First-principles data

intermetallic BaCa2Ag3 [P4/mmm] / r²SCAN / elastic constant (C11): 50.9 GPa / elastic constant (C12): 24.7 GPa / elastic constant (C13): 27.5 GPa / elastic constant (C33): 55.8 GPa / elastic constant (C44): 16.7 GPa / elastic constant (C66): 19.5 GPa
Mn2CrGeSe6 [R3] / r²SCAN / elastic constant (C11): 112 GPa / elastic constant (C12): 47.8 GPa / elastic constant (C13): 49.6 GPa / elastic constant (C33): 101 GPa / elastic constant (C44): 31.0 GPa / elastic constant (C14): -4.9 GPa